First-principles data

DFT (r2SCAN) predicts that Au3Zn (I41/acd) has a permittivity at 633 nm (ε1) of -16 and a permittivity at 633 nm (ε2) of 7.8.
DFT (r2SCAN) gives V2WAl (P4/mmm) a permittivity at 633 nm (ε1) of 6.5 and a permittivity at 633 nm (ε2) of 35.
DFT (r2SCAN) gives intermetallic TaCoGa (P-62m, no. 189) a permittivity at 633 nm (ε1) of 17 and a permittivity at 633 nm (ε2) of 32.
DFT (r2SCAN) predicts that intermetallic Y3Co4Al12 (P63/mmc, no. 194) has a permittivity at 633 nm (ε1) of 6.2 and a permittivity at 633 nm (ε2) of 26.
DFT (r2SCAN) predicts that intermetallic Mn3Al (Fm-3m, no. 225) has a permittivity at 633 nm (ε1) of 2.1 and a permittivity at 633 nm (ε2) of 9.4.
DFT (r2SCAN) predicts that intermetallic La6Mg5In (Cmmm, no. 65) has a permittivity at 633 nm (ε1) of -6.7 and a permittivity at 633 nm (ε2) of 19.
DFT (r2SCAN) gives intermetallic La2Mg4PtAu (Amm2, no. 38) a permittivity at 633 nm (ε1) of -7.1 and a permittivity at 633 nm (ε2) of 22.
DFT (r2SCAN) predicts that SmAsS (Pnma, no. 62) has a permittivity at 633 nm (ε1) of 8.3 and a permittivity at 633 nm (ε2) of 18.
DFT (r2SCAN) predicts that intermetallic Ti2RuIr (P4/mmm, no. 123) has a permittivity at 633 nm (ε1) of 18 and a permittivity at 633 nm (ε2) of 27.
DFT (r2SCAN) gives zirconium tantalum carbide (ZrTa2C3) (Immm, no. 71) a permittivity at 633 nm (ε1) of -3.6 and a permittivity at 633 nm (ε2) of 6.2.
DFT (r2SCAN) gives ordered W0.5Mo0.5 (C2/m, no. 12) a permittivity at 633 nm (ε1) of 4.1 and a permittivity at 633 nm (ε2) of 30.
DFT (r2SCAN) gives CaY2Si2 (P4/mbm) a permittivity at 633 nm (ε1) of 5.8 and a permittivity at 633 nm (ε2) of 17.
DFT (r2SCAN) predicts that Nb5In2 (C2/m) has a permittivity at 633 nm (ε1) of 0.68 and a permittivity at 633 nm (ε2) of 25.
DFT (r2SCAN) predicts that intermetallic ZrMnCu4 (F-43m, no. 216) has a permittivity at 633 nm (ε1) of -1.9 and a permittivity at 633 nm (ε2) of 22.
DFT (r2SCAN) predicts that intermetallic Ti2Pt2Ag (P4/mbm, no. 127) has a permittivity at 633 nm (ε1) of 1.8 and a permittivity at 633 nm (ε2) of 22.
DFT (r2SCAN) gives intermetallic Hf3Ni2Zn3 (P-62m, no. 189) a permittivity at 633 nm (ε1) of -3.5 and a permittivity at 633 nm (ε2) of 23.
DFT (r2SCAN) predicts that strontium gold germanide (SrAu2Ge) (Cmcm, no. 63) has a permittivity at 633 nm (ε1) of 5.5 and a permittivity at 633 nm (ε2) of 17.
DFT (r2SCAN) predicts that V4GaC2Sb (P-6m2, no. 187) has a permittivity at 633 nm (ε1) of 2.3 and a permittivity at 633 nm (ε2) of 21.
r2SCAN+rVV10 gives Y4SiSbSe2 (P2/m, no. 10) a permittivity at 633 nm (ε1) of 6.6 and a permittivity at 633 nm (ε2) of 9.8.
DFT (r2SCAN) gives Mn (Cmcm, no. 63) a permittivity at 633 nm (ε1) of 3.2 and a permittivity at 633 nm (ε2) of 11.
DFT (r2SCAN) gives Sc3As2P (P-3m1) a permittivity at 633 nm (ε1) of 8.8 and a permittivity at 633 nm (ε2) of 13.
DFT (r2SCAN) predicts that intermetallic Cu3Au4Ga2 (C2/m, no. 12) has a permittivity at 633 nm (ε1) of -12 and a permittivity at 633 nm (ε2) of 9.8.
DFT (r2SCAN) predicts that Sc6P2S (P21/c) has a permittivity at 633 nm (ε1) of 2.5 and a permittivity at 633 nm (ε2) of 10.
DFT (r2SCAN) predicts that strontium scandium ruthenium oxide (SrScRuO6) (P312, no. 149) has a permittivity at 633 nm (ε1) of 6.4 and a permittivity at 633 nm (ε2) of 9.0.
DFT (r2SCAN) gives yttrium cobalt palladium germanide (Y2CoPdGe4) (Amm2, no. 38) a permittivity at 633 nm (ε1) of 3.2 and a permittivity at 633 nm (ε2) of 13.
DFT (r2SCAN) predicts that Ca2Pd2Zn15 (R-3m) has a permittivity at 633 nm (ε1) of -15 and a permittivity at 633 nm (ε2) of 16.
DFT (r2SCAN) predicts that Sr3In2GeSi (Imm2, no. 44) has a permittivity at 633 nm (ε1) of 9.7 and a permittivity at 633 nm (ε2) of 13.
DFT (r2SCAN) predicts that intermetallic Y3Cu8Zn (R3m, no. 160) has a permittivity at 633 nm (ε1) of -4.5 and a permittivity at 633 nm (ε2) of 15.
DFT (r2SCAN) predicts that intermetallic HfTiMnRu (F-43m, no. 216) has a permittivity at 633 nm (ε1) of 3.3 and a permittivity at 633 nm (ε2) of 19.
DFT (r2SCAN) predicts that magnesium niobium selenide (MgNb3Se6) (P6322, no. 182) has a permittivity at 633 nm (ε1) of 15 and a permittivity at 633 nm (ε2) of 7.8.
DFT (r2SCAN) predicts that LaMg2Sn2 (P4/mmm) has a permittivity at 633 nm (ε1) of -0.41 and a permittivity at 633 nm (ε2) of 20.
DFT (r2SCAN) predicts that calcium manganese arsenide (CaMnAs2) (P4/nmm, no. 129) has a permittivity at 633 nm (ε1) of 3.7 and a permittivity at 633 nm (ε2) of 7.9.